First-principles data

Formula  Space group  Method  Remark  Result
melt-quenched amorphous Ge21S19Se60  -  a learned potential  -  density 3.558 g/cm³; number density 31.171 atoms/nm³; mean coordination 2.424
monoclinic TiZn2Ag4GeS8  C2  DFT-r2SCAN  -  density 4.513 g/cm³; mean distance to the nearest neighbour 2.333 Å; lattice constant a 8.095 Å; lattice constant b 10.53 Å; lattice constant c 8.105 Å; β of the conventional cell 90.04 °
monoclinic PaCsO3  C2/m  DFT-r2SCAN  -  density 6.22 g/cm³; energy above competing phases 51 meV/atom; cohesive energy 6.37 eV/atom
In6AlGa3P10  C2  DFT-HSE06  -  density 4.376 g/cm³; mean distance to the nearest neighbour 2.464 Å; lattice constant a 5.707 Å; lattice constant b 28.77 Å; lattice constant c 5.708 Å; β of the conventional cell 90.03 °
orthorhombic Fe3BaRbO6  C222_1  DFT-r2SCAN  -  density 3.97 g/cm³; energy above competing phases 128 meV/atom; cohesive energy 4.99 eV/atom
tetragonal ZnFe  P4/mmm  DFT-r2SCAN  -  density 8.04 g/cm³; energy above competing phases 10 meV/atom; cohesive energy 3.08 eV/atom; states at Fermi level 0.40 per eV per atom
melt-quenched amorphous Ge39Sn8Te53  -  r2SCAN+rVV10  a learned potential made the glass  density 5.613 g/cm³; Young's modulus 29.404 GPa; mean coordination 2.930; mean bond length 2.750 Å; formation energy 0.020 eV/atom
orthorhombic AlMg14LiO16  Pmmm  DFT-r2SCAN  -  density 3.57 g/cm³; energy above competing phases 19 meV/atom; cohesive energy 5.28 eV/atom